At the r2SCAN+rVV10 level, BaKS4Ta [P2_1/m] shows an electron mass (along b) of 0.70 m_e, an electron mass (at 8° from c) of 1.4 m_e and an electron mass (at 8° from the normal to the bc plane) of 4.4 m_e.

According to r2SCAN+rVV10, Pb3S4Sb2Te2 [R-3m] has an electron mass (in the ab plane) of 0.14 m_e and an electron mass (along c) of 0.18 m_e.

At the r2SCAN+rVV10 level, AgBr3Cd [P2_1/m] shows an electron mass (at 11° from a) of 0.25 m_e, an electron mass (along b) of 0.26 m_e and an electron mass (at 11° from the normal to the ab plane) of 0.27 m_e.

At the r2SCAN meta-GGA level, AlO4Ta [Pnc2] shows an electron mass (along c) of 3.0 m_e, an electron mass (along a) of 4.5 m_e and an electron mass (along b) of 6.8 m_e.

At the r2SCAN+U level, NaCoF4 [P21/c] shows an electron mass (at 2° from a) of 46 m_e.

At the r2SCAN meta-GGA level, Co2Sb2ScTa [Pmn2_1] shows an electron mass (along c) of 1.1 m_e, an electron mass (along a) of 1.6 m_e and an electron mass (along b) of 2.0 m_e.

According to r2SCAN meta-GGA, LiPuO3 [Pnma] has an electron mass (along b) of 1.7 m_e, an electron mass (along c) of 2.6 m_e and an electron mass (along a) of 3.2 m_e.

According to r2SCAN meta-GGA, MgPtO3 [Cmcm] has an electron mass (along a) of 0.53 m_e, an electron mass (along b) of 1.6 m_e and an electron mass (along c) of 10 m_e.